| Crystal | Space group | Case | Theory | Remark | Result | measured |
|---|---|---|---|---|---|---|
| C16H12BrNO2 | P-1 | - | r2SCAN+rVV10 | - | N 2p orbital occupancy per atom 3.3; normalized first moment of the occupied N 2p projected density of states about the VBM -6.59 eV; Br 4p orbital occupancy per atom 4.9; normalized first moment of the occupied Br 4p projected density of states about the VBM -3.62 eV | - |
| ZrP2O7 | Pa-3 | electrons | HSE06 with spin–orbit coupling | - | peak thermoelectric power factor per relaxation time at 300 K 11 ×10¹⁰ W/(m K² s); peak thermoelectric power factor per relaxation time at 600 K 21 ×10¹⁰ W/(m K² s); peak thermoelectric power factor per relaxation time at 900 K 23 ×10¹⁰ W/(m K² s) | - |
| AuCsPuS3 | Cmcm | - | r2SCAN+rVV10 | - | net magnetic moment μ 0.67 Bohr magnetons per atom | - |
| NbRh5 | Cmmm | - | r2SCAN meta-GGA | metallic, and in good metals electrons carry most of the heat | B/G 1.83; P-wave velocity VP 6.29 km s⁻¹; vt 3.54 km s⁻¹; average acoustic velocity 3.93 km s⁻¹; θ_Debye 483 K; amorphous limit of the lattice thermal conductivity 1.3 W/m·K | - |
| TaTe4 (210) surface | P4/mcc | - | DFT (PBEsol) | - | surface formation energy 0.22 J/m^2 | - |
| Cl6PaSn | R-3 | - | HSE06 hybrid DFT | - | calculated VBM–CBM gap 3.10 eV | - |
| Li2PbGeO4 | Pmn21 | - | r2SCAN meta-GGA | - | calculated spin-orbit-corrected direct band-gap energy 3.40 eV | - |
| Tm(0001)/Nb3Te(111) | - | - | r2SCAN+rVV10 | - | interfacial work of separation 3.03 J/m^2; d_min (film–substrate) 2.81 angstrom; work function difference (Tm minus Nb3Te) -0.25 eV | - |
| GeSiTa2Y2 | P4mm | - | r2SCAN meta-GGA | - | crystal density 8.490 g/cm³; mean NN distance 2.810 angstrom; a 4.019 angstrom; unit-cell edge length c 7.754 angstrom; ⟨dNN⟩ (Ta site, 8-fold coordination) 2.796 angstrom | - |
| CI2Y2 | P-3m1 | - | r2SCAN+D3(BJ) | - | atomic volume 27.0 Å3/atom | - |
| AlNaP2Se6 | C2 | two-dimensional structure, layer number N = 1 | r2SCAN+rVV10 | - | cleaving energy 0.24 J/m^2 | - |
| Sn(110)/BaNb7O9(001), fit 2 | - | - | r2SCAN+rVV10 | - | interfacial work of separation 0.967 J/m^2; d_min (film–substrate) 2.80 angstrom; work function difference (Sn minus BaNb7O9) 1.46 eV | - |
| AlPtTa | F-43m | temperature: 300 | Boltzmann equation in the hybrid HSE06 | - | average lattice thermal conductivity at 300 K from the Boltzmann transport equation (HSE06) 62.39 W/m·K; HSE06-BTE phonon thermal conductivity at 300 K, minimised over all directions 62.39 W/m·K; κL anisotropy (max/min) at 300 K from the HSE06 phonon BTE 1.00; average phonon broadening relative to mode frequency at 300 K from the BTE with the HSE06 hybrid functional 0.18 %; relative coherence contribution to the lattice thermal conductivity at 300 K (BTE, HSE06) 0.13 % | - |
| O | R-3m | under 1.5 GPa | r2SCAN+D3(BJ) | - | a 3.094 angstrom; unit-cell edge length c 10.53 angstrom; crystal density 1.827 g/cm³; mean NN distance 1.223 angstrom | O2 (solid, Pm-3n) at ambient pressure: density = 1370 kg/m³ (54.36 K, at the triple point) |
| AsBa4Br2S (10-2) surface | P2/m | - | r2SCAN+rVV10 | - | surface formation energy 0.51 J/m^2 | - |
| AsBaF5 | P-1 | - | r2SCAN meta-GGA | - | lattice vibrational free energy at 50 K 43 meV atom⁻¹; lattice vibrational free energy at 100 K 39 meV atom⁻¹; lattice vibrational free energy at 200 K 22 meV atom⁻¹; lattice vibrational free energy at 298 K -4 meV atom⁻¹; lattice vibrational free energy at 600 K -126 meV atom⁻¹; lattice vibrational free energy at 1000 K -345 meV atom⁻¹ | - |